First-principles data

r²SCAN gives Sc2MnAlC (P4/mmm) a net spin moment of 0.00 μ_B/atom. r²SCAN gives ZrFeP (P4/nmm) a net spin moment of 0.00 μ_B/atom. HISS predicts that Mg2YCo2 (I4/mmm) (remark: doubtful: it relaxed to a cell whose proportions differ from the given one's by over 8%) has a net spin moment of 0.64 μ_B/atom. r²SCAN predicts that GeSi2O6 (C2/c) has a net spin moment of 0.00 μ_B/atom. r2SCANh predicts that BaIr2O5 (Imma) has a net spin moment of 0.09 μ_B/atom. LDA (VWN) gives VS2 (R-3m) (+1.6% (0001) biaxial strain, out-of-plane dimension fixed) a net spin moment of 0.00 μ_B/atom. r²SCAN gives CrCo3As4 (Pm) a net spin moment of 0.00 μ_B/atom. r²SCAN gives Na3Rh2VS6 (C2/m) a net spin moment of 0.17 μ_B/atom. r2SCAN+U gives SrVSi2O6 (C2/c) a net spin moment of 0.00 μ_B/atom. r²SCAN gives PdPt15Si24 (P3m1) a net spin moment of 0.00 μ_B/atom. r2SCAN+U predicts that NiGeO3 (C2/m) has a net spin moment of 0.00 μ_B/atom. r²SCAN predicts that Ba12Sr6Ca (R-3) has a net spin moment of 0.03 μ_B/atom. r²SCAN predicts that NiPdPtAu (P4mm) has a net spin moment of 0.40 μ_B/atom. PBEsol+SOC gives Gd2Rh3Al (R-3m) a net spin moment of 2.33 μ_B/atom. r2SCAN+U+rVV10 gives WTe2Cl6 (P21/c) a net spin moment of 0.00 μ_B/atom. r²SCAN gives FeSe (P42/mnm) a net spin moment of 0.00 μ_B/atom. r²SCAN predicts that Ti3N2 (R-3c) has a net spin moment of 0.00 μ_B/atom. r²SCAN predicts that Cu(BF4)F (C2/c) has a net spin moment of 0.00 μ_B/atom. r²SCAN predicts that Mg4NiRhCo2Sb4 (I222) has a net spin moment of 0.25 μ_B/atom. r2SCAN+rVV10 gives Y2PtP2S (P1) a net spin moment of 0.00 μ_B/atom. HSE06 predicts that Y2CS (R-3m) has a net spin moment of 0.00 μ_B/atom. r²SCAN predicts that MnFe3 (Pmma) (+3% uniaxial deformation along [100]) has a net spin moment of 2.92 μ_B/atom. PBEsol predicts that ZrTiMn2Co2 (Imm2) has a net spin moment of 0.29 μ_B/atom. r²SCAN predicts that CaVO(AsO4) (P21) has a net spin moment of 0.25 μ_B/atom.